{"compound": "Br6 Ga1 Hf1 Tl1", "space_group": "P-31c", "method": "r2SCAN+rVV10", "electric field gradient Vzz at Hf [×10²¹ V/m²]": -0.04, "quadrupole asymmetry parameter for hafnium": 0.00, "absolute value of eQV_zz/h at the hafnium nucleus [MHz]": 3.26, "highest nuclear quadrupole resonance frequency of hafnium [MHz]": 0.698, "electric field gradient Vzz at Br [×10²¹ V/m²]": 13.2, "quadrupole asymmetry parameter for bromine": 0.85}